Calculated properties

Y2MoO3(SeO3)3 (P-1), Cl on O's site, site 2i at 0.21 0.17 0.95
functional: HSE06
donor level (+1/0) above Ev: 2.36 eV
donor level (+1/0) below Ec: 1.83 eV

GaAs, Mo_i defect
functional: r2SCAN with HSE06 band edges
double donor level (+2/+1) above Ev: 0.31 eV
double donor level (+2/+1) below Ec: 1.04 eV
donor level (+1/0) above Ev: 0.78 eV
donor level (+1/0) below Ec: 0.57 eV

monoclinic HfO2 (P21/c), Ca on Hf's site next to Sc on Hf's site
functional: PBE0
remark: the host may rearrange around Ca_Hf–Sc_Hf(0); the host may rearrange around Ca_Hf–Sc_Hf(-1)
acceptor level (0/−1) above Ev: 1.30 eV

La2W2O9 (P-1, triclinic), Mg_La defect, Wyck. 2i, x/a = 0.34, y/b = 0.85, z/c = 0.74
functional: HSE06
transition level (+3/+1) above Ev: 1.01 eV
transition level (+3/+1) below Ec: 3.48 eV
transition level (+1/−1) above Ev: 1.21 eV
transition level (+1/−1) below Ec: 3.28 eV

RbLaW2O8 (C2/m), W vacancy, site 4i at 0.3 0 0.07
functional: HSE06
transition level (−3/−6) above Ev: 4.16 eV
transition level (−3/−6) below Ec: 1.04 eV

InAl3P4 (P-43m), P on In's site
functional: r2SCAN with HSE06 band edges
double donor level (+2/+1) above Ev: 1.21 eV
double donor level (+2/+1) below Ec: 1.20 eV
donor level (+1/0) above Ev: 1.60 eV
donor level (+1/0) below Ec: 0.81 eV
acceptor level (0/−1) above Ev: 2.15 eV
acceptor level (0/−1) below Ec: 0.25 eV

LaAs2 (P21/c), La vacancy
functional: r2SCAN+rVV10 with HSE06 band edges
remark: further charges may be stable
triple acceptor level (−2/−3) above Ev: 0.14 eV
triple acceptor level (−2/−3) below Ec: 0.26 eV

Ba3Y2O6 (I4/mmm, tetragonal), Zr_Y defect
functional: r2SCAN with HSE06 band edges
donor level (+1/0) above Ev: 3.48 eV
donor level (+1/0) below Ec: 0.51 eV

zinc-blende SiGe (F-43m), Ga on Si's site next to interstitial F, an ordered alloy
functional: r²SCAN
remark: Ga_Si–F_i(0) can rearrange into a lower defect; Ga_Si–F_i can rearrange into a lower defect
transition level (0/−2) above Ev: 0.52 eV

cubic Sc2O3 (Ia-3, cubic), (N_O–Al_Sc) defect complex
functional: PBE0
remark: Al_Sc–N_O(+5) can rearrange into a lower defect; the host may rearrange around Al_Sc–N_O(+5)
transition level (+5/+4) above Ev: 0.63 eV

CsNa8B21O36 (I-4), Gd on Na's site, site 8g at 0.17 0.21 0.26
functional: HSE06
remark: further charges may be stable; 4f levels left out
double donor level (+2/+1) above Ev: 5.20 eV
double donor level (+2/+1) below Ec: 1.36 eV
donor level (+1/0) above Ev: 5.56 eV
donor level (+1/0) below Ec: 1.00 eV

SbO2F (Cc, monoclinic), N_O defect, 4a site at (0.24, 0.38, 0.26)
functional: r2SCAN with HSE06 band edges
triple donor level (+3/+2) above Ev: 1.07 eV
triple donor level (+3/+2) below Ec: 2.16 eV
acceptor level (0/−1) above Ev: 3.09 eV
acceptor level (0/−1) below Ec: 0.14 eV

zircon ScVO4, Cr_Sc defect
functional: r2SCAN with HSE06 band edges
acceptor level (0/−1) above Ev: 3.75 eV

Ba6SrZr(BO3)6 (R-3, rhombohedral), Vac_Ba defect
functional: HSE06
remark: further charges may be stable
acceptor level (0/−1) above Ev: 1.09 eV
acceptor level (0/−1) below Ec: 4.78 eV
double acceptor level (−1/−2) above Ev: 1.15 eV
double acceptor level (−1/−2) below Ec: 4.72 eV

NaCa2IO6 (P21/c), F on O's site, site 4e at 0.26 0.73 0.43
functional: r2SCAN with HSE06 band edges
donor level (+1/0) above Ev: 3.00 eV
donor level (+1/0) below Ec: 1.89 eV
acceptor level (0/−1) above Ev: 3.35 eV
acceptor level (0/−1) below Ec: 1.54 eV

molybdenite (MoS2) (P6_3/mmc, hexagonal), (Vac_Mo–Se_S) defect complex
functional: r²SCAN
acceptor level (0/−1) above Ev: 0.05 eV
double acceptor level (−1/−2) above Ev: 0.55 eV

Si2N2O (Cmc21), N on O's site next to interstitial H
functional: PBE0
donor level (+1/0) above Ev: 0.40 eV
transition level (0/−2) above Ev: 5.91 eV

double perovskite Ba2ScTaO6 (Fm-3m), Mg on Sc's site
functional: r2SCAN with HSE06 band edges
acceptor level (0/−1) above Ev: 0.56 eV
acceptor level (0/−1) below Ec: 4.10 eV

SrCa2BiN (P4/mmm, tetragonal), H_i defect
functional: HSE06
donor level (+1/0) above Ev: 0.83 eV
donor level (+1/0) below Ec: 0.00 eV

Rb2TbScTe4 (P2/m, monoclinic), Zr_Tb defect
functional: DD-RSH-CAM
remark: 4f levels left out
donor level (+1/0) above Ev: 1.36 eV
donor level (+1/0) below Ec: 0.75 eV

Na14Cd2O9 (P-3, trigonal), Na_Cd defect
functional: HSE06
remark: further charges may be stable
acceptor level (0/−1) above Ev: 0.91 eV
acceptor level (0/−1) below Ec: 1.97 eV

Cd3SiO5 (P4/nmm, tetragonal), P_Si defect
functional: DD-RSH-CAM
donor level (+1/0) above Ev: 3.71 eV
donor level (+1/0) below Ec: 0.02 eV

La4Bi2S9 (Pnma, orthorhombic), Bi_S defect, direct coordinates 0.44 0.25 0.21, Wyckoff symbol 4c
functional: r2SCAN+rVV10 with HSE06 band edges
remark: further charges may be stable
transition level (+3/+1) above Ev: 0.62 eV
transition level (+3/+1) below Ec: 1.09 eV
transition level (+1/−1) above Ev: 1.09 eV
transition level (+1/−1) below Ec: 0.62 eV

AgHg2AlTe4 (I-42m), N on Te's site
functional: r2SCAN+rVV10 with HSE06 band edges
acceptor level (0/−1) above Ev: 0.02 eV
acceptor level (0/−1) below Ec: 0.95 eV